r²SCAN gives Sr6HoSc(BO3)6 (R-3) an avg. Bader vol. (Sr) of 16.4 Å3, an avg. Bader vol. (Ho) of 13.0 Å3, an avg. Bader vol. (Sc) of 8.1 Å3, an avg. Bader vol. (B) of 1.5 Å3 and an avg. Bader vol. (O) of 15.1 Å3.
r²SCAN predicts that WB2 on InGaAs2(001) has an interface energy per unit area of 1.87 J m-2.
r2SCAN shifted to the HSE06 gap gives tetragonal Zr3Pd4Bi2Sb2 (I-42m) a theoretical optical absorption onset relative to E_g of 0.83 eV, a direct absorption onset at α = 10 μm⁻¹ of 1.64 eV, a direct optical absorption coefficient α at λ = 589 nm of 52 per μm and an ideal PCE at 0.5 μm absorber thickness (direct transitions only) of 9.1 %.
r²SCAN predicts that cubic CaLaMgAl (F-43m) has a reflectance (λ = 450 nm) of 68 %, a reflectance (λ = 550 nm) of 64 %, a reflectance (λ = 633 nm) of 59 % and a reflectance (λ = 650 nm) of 58 %.
HSE06+D3 predicts that monoclinic RuO4 (ruthenium(VIII) oxide) (C2/c) (at 6 gigapascals) has a lowest zone-center optical phonon frequency (negative if imaginary) of 72.65 cm-1.
r2SCAN+rVV10 shifted to the HSE06 gap predicts that tetragonal CsAgCdTe2 (I-4m2) has a theoretical optical absorption onset relative to E_g of 0.11 eV, a direct absorption onset at α = 10 μm⁻¹ of 3.25 eV, a direct optical absorption coefficient α at λ = 589 nm of 1.9 per μm and an ideal PCE at 0.5 μm absorber thickness (direct transitions only) of 22.0 %.
r2SCAN+D3(BJ)-ATM predicts that a neutral yttrium vacancy (V_{Y}) in tetragonal MgY2Sn9 (P4/mmm) (supercell of 24 atoms) has an electronic density of states near the Fermi level (within about 0.4 eV) of 0.471 states/eV per atom.
r²SCAN predicts that rhombohedral Sc4Zn3Sn (R-3m) has a ⟨q_Bader⟩(Sc) of 1.40 e, a ⟨q_Bader⟩(Zn) of -1.28 e and a ⟨q_Bader⟩(Sn) of -1.77 e.
r²SCAN predicts that the (311) surface of zinc-blende GaAs (F-43m) has a surface energy γ of 0.90 J m-2. Experiment gives GaAs (F-43m) a surface energy of 0.73 J/m² (single crystal, (110) face, indentation bend fracture).
MACE-MPA-0 (machine-learned potential) gives ZrAgZn4 (F-43m) a volume per atom of 16.3 Å³/atom.
SevenNet-0 (machine-learned potential) predicts that orthorhombic Mn2RhB2 (Cmmm) (applied [010]–[001] shear of +3%) has a lowest zone-center optical phonon frequency (negative if imaginary) of 76.46 cm-1.
r2SCANh predicts that monoclinic Au2HgSiSSe3 (Cm) has a theoretical minimum direct band gap of 1.427 eV and a 50th-percentile optical transition energy of 5.171 eV.